Computed values

[r2SCAN+rVV10 shifted to the HSE06 gap] C18H30N12NiO8S6 (space group P-1): real part of the refractive index at 589 nm with the electric field 26° off the a axis = 1.68, n(589 nm) at 14° from c = 1.84, refractive index at 589 nm in a direction 33° from the b axis = 2.10